When wolframite-type NbO4Sc is calculated with PBEsol, the shear modulus (Hill average) is 65.36 GPa, the Young's modulus (Hill average) is 174.3 GPa, the Poisson's ratio (Hill average) is 0.333, the longitudinal speed of sound in a polycrystal is 7.346 km/s and the transverse speed of sound in a polycrystal is 3.673 km/s.
We ran PET-OMat-S (machine-learned potential) on PdSrTe [I4_1md] and found that its shear modulus (Hill average) is 17.77 GPa, its Young's modulus (Hill average) is 47.68 GPa, its elastic constant C11 is 75.45 GPa, its elastic constant C12 is 24.91 GPa, its elastic constant C13 is 40.52 GPa and its elastic constant C33 is 99.79 GPa.
When CrTi2 [I4/mmm] is calculated with MACE-MPA-0 (machine-learned potential), the shear modulus (Hill average) is 35.75 GPa, the Young's modulus (Hill average) is 95.92 GPa, the elastic constant C11 is 177.7 GPa, the elastic constant C12 is 62.70 GPa, the elastic constant C13 is 61.44 GPa and the elastic constant C33 is 180.9 GPa.
We ran MACE-MPA-0+D3(BJ) (machine-learned potential) on Al2O6SnSr [R-3] and found that its shear modulus (Hill average) is 56.57 GPa, its Young's modulus (Hill average) is 145.9 GPa, its elastic constant C11 is 274.4 GPa, its elastic constant C12 is 97.91 GPa, its elastic constant C13 is 41.73 GPa and its elastic constant C33 is 172.4 GPa.
We ran PET-MAD-S 1.6 (machine-learned potential) on Bi8Pd3Rh [C2/m] and found that its shear modulus (Hill average) is 8.47 GPa, its Young's modulus (Hill average) is 23.61 GPa, its highest zone-centre vibration of the computed cell is 112.3 cm⁻¹, its Poisson's ratio (Hill average) is 0.393, its longitudinal speed of sound in a polycrystal is 2.069 km/s and its transverse speed of sound in a polycrystal is 0.868 km/s.
When IrSi2Ti [Pmn2_1] is calculated with PET-OMat-S (machine-learned potential), the shear modulus (Hill average) is 34.01 GPa, the Young's modulus (Hill average) is 95.79 GPa, the Poisson's ratio (Hill average) is 0.408, the longitudinal speed of sound in a polycrystal is 5.042 km/s, the transverse speed of sound in a polycrystal is 1.984 km/s and the elastic Debye temperature is 276.2 K.
When CoCu3Mn2Pt2 [Amm2] is calculated with PET-OMat-S (machine-learned potential), the shear modulus (Hill average) is 62.64 GPa, the Young's modulus (Hill average) is 165.7 GPa, the Poisson's ratio (Hill average) is 0.322, the longitudinal speed of sound in a polycrystal is 4.505 km/s, the transverse speed of sound in a polycrystal is 2.307 km/s and the elastic Debye temperature is 325.4 K.
When Ba3O5Si [P-43m] is calculated with rigid-ion Morse (force field), the shear modulus (Hill average) is 29.85 GPa, the Young's modulus (Hill average) is 76.79 GPa, the elastic constant C11 is 88.74 GPa, the elastic constant C12 is 45.51 GPa, the elastic constant C44 is 37.05 GPa and the Poisson's ratio (Hill average) is 0.286.